We ran DFT (r2SCAN) on Sr2RhO4 [I4/mmm] and found that its conventional cell volume (14 atoms) is 191.2 Å³ and its volume per atom is 13.66 Å³.
We ran r2SCAN+U on VLi2IO7 [P1, #1] and found that its volume of the unit cell (11 atoms) is 125.9 Å³ and its volume per atom is 11.45 Å³.
When HfNbO4 [Cmmm, #65] is calculated with MACE-MPA-0 (machine-learned potential), the cell volume V (12 atoms) is 150.8 Å³.
We ran DFT-LDA on InBAsSb [R3m, #160] and found that its volume of the unit cell (hexagonal axes) is 268.1 Å³ and its number of formula units Z is 3.
We ran DFT (PBEsol) on AgPtLa [Cmcm, #63] and found that its unit-cell volume is 270.1 Å³, its number of atoms in the cell is 12 and its volume per atom is 22.51 Å³.
When Ca3Ga3Si2TaO14 [P321, #150] is calculated with PBE0, the cell volume V (Z = 1) is 285.0 Å³.
We ran DFT (r2SCAN) on ZrCu2F8 [I222, #23] and found that its unit cell volume (22 atoms) is 277.2 Å³ and its volume per atom is 12.60 Å³.
When SrSc2O4 [Pnma] is calculated with DFT (r2SCAN), the unit cell volume (Z = 4) is 348.6 Å³.
We ran r2SCAN+rVV10 on double perovskite MoMgBa2O6 and found that its unit cell volume (Z = 4) is 525.2 Å³.
When KYCdTe3 [Cmcm] is calculated with r2SCAN+rVV10, the conventional cell volume (24 atoms) is 810.5 Å³ and the volume per atom is 33.77 Å³.
When Bi9K7O24 [Pm, #6] is calculated with DFT (r2SCAN), the cell volume is 594.0 Å³ and the number of formula units Z is 1.
We ran MS-B86bl on Al4InRhY [P4/mmm, #123] and found that its cell volume (Z = 1) is 133.0 Å³.
We ran r2SCAN+D4 on L12 Pt3Y and found that its unit cell volume (Z = 1) is 68.12 Å³.
We ran r2SCAN+U on InFe3O6 [Cm, #8] and found that its unit cell volume (20 atoms) is 238.2 Å³.
We ran hybrid DFT (HSE06) on Cu3ZnBeO5 [P42mc] and found that its unit cell volume (20 atoms) is 203.2 Å³.
We ran r2SCAN+rVV10 on hcp scandium and found that its unit cell volume (2 atoms) is 49.46 Å³ and its volume per atom is 24.73 Å³.